Calculated properties

N12 run on AlFeRuTa (F-43m) finished: heat of formation = -0.64 eV per atom
r2SCAN run on CuTaO3 (Pnma) finished: shear elastic modulus = 72.8 GPa, Young's modulus E = 194 GPa, Poisson's coefficient ν = 0.34, density = 8.66 g/cm³, B = 192 GPa, universal elastic anisotropy (AU) = 1.7
r2SCAN run on Cs3Cd2F7 (I4/mmm) finished: electron band mass = 0.50 m₀
r2SCAN run on Cr2AlSi3 (P4mm), (110) surface finished: work function Φ = 4.61 eV
HSE06 run on HgP2 (Pna2_1), substitutional carbon impurity at the phosphorus site, site 4a at 0.01 0.73 0.15 finished: trap level Et − Ev (-/+) = 0.29 eV, trap depth Ec − Et (-/+) = 1.63 eV
r2SCAN run on Sn3Eu (Pm-3m) finished: density of states at the Fermi level with spin-orbit coupling = 0.32 per eV per atom
r2SCAN with HSE06 band edges run on ScSb/ZnTe (110) Schottky junction (remark: this method failed its lab check) finished: n-type SBH = 0.34 eV, p-type SBH = 1.62 eV
r2SCAN+rVV10 run on K2B2S7 (C2/c) finished: heat of formation = -0.78 eV per atom